Zn3CoN (P4/mmm) by HSE06 (remark: another spin order may be lower) → total magnetic moment 1.07 μB/formula unit
ThNbO4F (C2/c) by r2SCAN → total magnetic moment 0.00 μB/formula unit
Na3Ce2AcTe6 (C2/m) by r2SCAN+rVV10 → total magnetic moment 0.00 μB/formula unit
Pb2RhF8 (P-1) by r2SCAN → total magnetic moment 1.00 μB/formula unit
Ni6AgSb (P-6m2) by r2SCAN (remark: another spin order may be lower) → total magnetic moment 2.43 μB/formula unit
CaBi2O(BO3)2 (P63/m) by r2SCAN+rVV10 → total magnetic moment 0.00 μB/formula unit
TiRu6Ga5 (Cmmm) by r2SCAN → total magnetic moment 0.00 μB/formula unit
Ni6IrCo (P4/mmm) by WC (remark: another spin order may be lower) → total magnetic moment 6.39 μB/formula unit